Crystal, Symmetry, Case, Theory, Remark, Result
non-crystalline Al-Si-O (cation ratio Al:Si = 74:26), -, -, r2SCAN+rVV10, a learned potential made the glass, harmonic phonon specific heat at 100 K 0.234 J/g·K; harmonic phonon specific heat at 150 K 0.402 J/g·K; harmonic phonon specific heat at 200 K 0.549 J/g·K; harmonic phonon specific heat at 250 K 0.672 J/g·K; harmonic phonon specific heat at 300 K 0.771 J/g·K; harmonic phonon specific heat at 400 K 0.913 J/g·K
trigonal YAcPuO₆, P3̄1c, -, r2SCAN+U, -, E_above_hull 105 meV atom⁻¹; ρ_calc 7.29 g/cm3
perovskite Ti₃AlC, -, under biaxial strain of -1.2% in the (001) plane, PET-MAD-S 1.6 (machine-learned potential), -, min. optical phonon freq. at Γ (imag. as negative) 246.4 cm^-1
hexagonal Zr₂AlC, P6₃/mmc, at the lattice parameters of Nb₂AlC, TM, -, density of states N(E) averaged over approximately E_F ± 0.2 eV 0.581 states/eV per atom
tetragonal NbCrPt₆, P4/mmm, -, BEEF-vdW, -, total magnetic moment per atom 0.44 Bohr magnetons per atom
monoclinic Cd₃Te₂Se, Cc, "vanadium substituting for Cd, 4a site at x = 0, y = 0.08, z = 0, growth conditions giving the lowest defect formation energy", r2SCAN+rVV10 with HSE06 band edges, -, formation energy for E_F in the middle of the band gap 1.20 eV
tetragonal CsInF₂Cl₂, P4/mmm, -, PBEsol+D3, -, computed VBM–CBM gap 3.25 eV
orthorhombic LaZr₂F₁₁, Ibam, -, r²SCAN, -, G 44.0 GPa; Young's modulus E 113 GPa; Poisson's ratio (μ) 0.28; ρ_calc 3.99 g/cm3; bulk modulus of elasticity 80.5 GPa; universal anisotropy factor A_U 0.64